compound, symmetry, case, theory, result
Hg0.867V0.133Se, F-43m, random alloy, r2SCAN+rVV10, mean nearest-neighbor Hg–Se bond distance 2.67 Å; mean nearest-neighbor V–Se bond distance 2.48 Å
Zr₀.₂₅₇Ce₀.₇₄₃O₂, Fm3̄m, random substitutional alloy, DFT (r2SCAN), mean nearest-neighbor Zr–O bond distance 2.27 Å; mean nearest-neighbor Ce–O bond distance 2.35 Å
Co₂MnGe₀.₇₅Sn₀.₂₅, Fm3̄m, random substitutional alloy, DFT (r2SCAN), mean nearest-neighbor Co–Ge bond distance 2.47 Å; mean nearest-neighbor Co–Sn bond distance 2.55 Å
Nb0.25Mo0.75Pt, Pmma, random alloy, DFT (r2SCAN), average Nb–Nb nearest-neighbor distance 2.87 Å; mean nearest-neighbor Nb–Mo bond distance 2.79 Å; mean nearest-neighbor Nb–Pt bond distance 2.81 Å; average Mo–Mo nearest-neighbor distance 2.75 Å; mean nearest-neighbor Mo–Pt bond distance 2.80 Å
SnSe₁.₄₈₁Te₀.₅₁₉, P3̄m1, random substitutional alloy, r2SCAN+rVV10, mean nearest-neighbor Sn–Se bond distance 2.73 Å; mean nearest-neighbor Sn–Te bond distance 2.91 Å